DFT results

## O₄Sc₄Se₄Ti(100) surface in C2/m, 13.1 Å thick layer
HSE12s results
surface ionization potential (IP): 4.0 eV

## MgSe₆Zn₅ in P3m1
evGW@r²SCAN results
theoretical band gap: 3.1 eV

## Br₆CsHoPb in P312
r²SCAN+rVV10 results
electron mass m* in the basal (ab) plane: 1.4 m0
effective mass of electrons along the crystallographic c axis: 2.2 m0

## ZnAuGaS3 in Cm
r²SCAN+rVV10 results
magnetization M: 0.0 μB per atom

## Al₂Li₈S₇ in P1̄
HSE06 results
theoretical band gap: 4.4 eV

## Al₄Au₂LaSi in P4/nmm
r²SCAN results
ħω_p: 4.10 eV
Fermi velocity vF (rms): 8.00 ×10⁵ m/s
resistivity–mean free path product (ρλ): 25.5 ×10⁻¹⁶ Ω m²
lowest Drude plasma frequency: 3.04 eV
plasma frequency along the direction where it is highest: 4.53 eV
resistivity scaling figure of merit ρλ for the best axis: 21.9 ×10⁻¹⁶ Ω m²

## Cl₂F₄Rb₂Tc in C2/m
r²SCAN results
conduction-band density-of-states effective mass: 26 m0
conduction-band effective DOS at 300 K: 3.2e+21 cm^-3
CB1–CB2 separation within the CBM spin channel: 0.00 eV
hole effective mass: 23 m0
density-of-states mass md* for holes: 17 m0
effective density of states for holes at T = 300 K: 1.8e+21 cm^-3

## CaIrInGa in C2/m
r²SCAN results
N(EF): 0.48 per eV per atom

## Be₂F₈K₂Pb in R3̄m
r²SCAN shifted to the HSE06 gap results
static refractive index n(0): 1.53
optical dielectric constant: 2.33
589 nm refractive index: 1.54
Δn (long-wavelength limit): 0.010
birefringence Δn at 589 nm: 0.009
νd: 62

## ordered WSe₀.₅Te₁.₅ in Cm, sheet, N = 2 layers
MVS results
remark: doubtful
CBM depth below vacuum: 3.6 eV

## MoS₂Se₆Ti₂W in Pmm2
vdW-DF-cx results
remark: doubtful: it includes the strain energy of another functional's geometry
formation enthalpy: -0.9 eV atom⁻¹

## Pt₃TiZn₂ in P3̄m1
r²SCAN results
per-atom electron population of the occupied Ti(3d) states: 2.8
occupied Ti 3d band center relative to the Fermi level: -3.10 eV
per-atom electron population of the occupied Pt(5d) states: 9.2
occupied Pt 5d band center relative to the Fermi level: -3.82 eV
per-atom electron population of the occupied Zn(3d) states: 10
occupied Zn 3d band center relative to the Fermi level: -7.61 eV

## FO₃V₂ in Cmcm
r²SCAN+U results
average V Bader charge: 2.11 e
average O Bader charge: -1.15 e
average F Bader charge: -0.76 e

## O₆SbTiY in P312
r²SCAN results
highest lattice vibrational frequency: 731 1/cm
highest zone-center longitudinal optical phonon frequency: 731 1/cm
average phonon frequency ⟨ω⟩: 379 1/cm
Debye temperature from the first moment of the phonon density of states: 726 K
largest gap in the phonon spectrum: 9 1/cm
zero-point energy: 70.4 meV/atom

## Cs₃PmPr₂S₆ in C2/m, V_{Pm} defect
r²SCAN+rVV10 with HSE06 band edges results
remark: further charges may be stable; 4f levels left out
(+3/+1) transition level above the valence band: 0.62 eV
(+3/+1) transition level below the conduction band: 2.38 eV
(+1/−2) transition level above the valence band: 1.28 eV
(+1/−2) transition level below the conduction band: 1.72 eV
(−2/−3) triple acceptor level above the valence band: 1.47 eV
(−2/−3) triple acceptor level below the conduction band: 1.54 eV

## BaMo₃O₁₀ in P2₁/c, Nb_{Mo} defect
r²SCAN, against HSE06's band edges results
donor energy level below the bottom of the conduction band: 2.23 eV
energy separation between the deepest defect level and the nearest band edge: 1.54 eV
acceptor transition level of the dopant relative to the valence-band maximum: 1.54 eV

## O₉P₂Sr₂V in Cc
r²SCAN+U results
magnetization M: 0.1 μB per atom

## GdYO2Br2 in P4mm
r²SCAN+rVV10 results
volume per atom: 20 A^3/atom

## La3Y4S8 in C2/m
r²SCAN results
formation enthalpy: -2.4 eV atom⁻¹

## BCoO₃ in R3̄c, Cl_{O} defect, μi fixed by the host's decomposition phases
r²SCAN with HSE06 band edges results
defect formation energy ΔHD,q (q = +1, EF = EV): 3.00 eV
defect formation energy ΔHD,q (q = 0, EF = EV): 5.22 eV

## AsHgLi in Pnma
a learned potential, on a structure that the potential relaxed and DFT didn't results
volume of the MLFF-optimized structure without DFT optimization: 20.68 A^3/atom
E_f (MLIP energy and geometry, not DFT-relaxed): -0.360 eV atom⁻¹
ΔE_MLIP vs. competing phases (MLIP-relaxed, not DFT-relaxed): 30 meV/atom

## MnSiTi in Pnma, j: 0.7, double counting: fixed, bands: pbesol, kelvin: 600
PBEsol+DMFT at 600 K with J = 0.7 eV and a fixed double counting, paramagnetic results
band gap of the paramagnetic state from DMFT: 0.0 eV
effective mass enhancement from dynamical mean-field theory: 3.01
DMFT electronic specific heat coefficient per formula unit: 33.9 mJ/(mol K²)
max. long-lived local moment mz (DMFT, PM phase): 1.50 Bohr magnetons
maximum instantaneous local moment along a single axis (DMFT): 2.39 Bohr magnetons

## zinc-blende ZnSe in F-43m, Al on Zn's site next to a vacancy of Se
HSE06 results
remark: the host may rearrange around Al_Zn–v_Se(-1)
(+1/−1) transition level above the valence band: 1.97 eV
(+1/−1) transition level below the conduction band: 0.44 eV

## BaP₂Zn₂ in P3̄m1
PBEsol results
density ρ: 5.130 g/cm^3
average nearest-neighbor distance ⟨dNN⟩: 2.597 Å
lattice parameter along the a axis: 4.100 Å
c: 7.340 Å
mean P-site bond distance (CN = 4): 2.464 Å